Calculated properties

DFT-PBEsol gives a neutral Al vacancy in Co3Ga2Al in P4/mmm (24-atom cell) a mean radial displacement of the defect's first coordination shell (positive outward) of -0.029 Å and a largest displacement magnitude among host-lattice atoms of 0.050 Å. DFT-r2SCAN predicts that a neutral Au-on-Ni antisite (site 2 of 3) in Ni3Au3InSn5 in P3m1 (36-atom cell) has a mean radial displacement of the defect's first coordination shell (positive outward) of 0.136 Å and a largest displacement magnitude among host-lattice atoms of 0.154 Å. DFT-r2SCAN predicts that neutral V_Te (next to 2 Mg, 3 Pb and 1 Sn) in MgPb₃Sn₂Te₆ in P1̄ (supercell of 36 atoms) has a mean radial displacement of the defect's first coordination shell (positive outward) of -0.094 Å and a largest displacement magnitude among host-lattice atoms of 0.596 Å. DFT-r2SCAN gives neutral V_Mg (site 2 of 5) in CaMg₁₄Zr in P4/mmm (supercell of 32 atoms) a mean radial displacement of the defect's first coordination shell (positive outward) of -0.031 Å and a largest displacement magnitude among host-lattice atoms of 0.077 Å. DFT-HSE06 gives neutral V_F (7-fold site) in ordered Ba₀.₈Ca₀.₂F₂ in I4/m (supercell of 30 atoms) a mean radial displacement of the defect's first coordination shell (positive outward) of -0.003 Å and a largest displacement magnitude among host-lattice atoms of 0.115 Å. DFT-r2SCAN gives neutral V_N (site 6 of 7) in InGa₇N₇As in Pm (supercell of 32 atoms) a mean radial displacement of the defect's first coordination shell (positive outward) of 0.280 Å and a largest displacement magnitude among host-lattice atoms of 2.607 Å. DFT-r2SCAN gives neutral Mg_Zn in Mg₂Cu₃Zn in P6₃/mmc (supercell of 36 atoms) a mean radial displacement of the defect's first coordination shell (positive outward) of 0.055 Å and a largest displacement magnitude among host-lattice atoms of 0.057 Å. DFT-r2SCAN predicts that a neutral O vacancy in LaTa4O12 in Im-3m (34-atom cell) has a mean radial displacement of the defect's first coordination shell (positive outward) of 0.174 Å and a largest displacement magnitude among host-lattice atoms of 0.669 Å.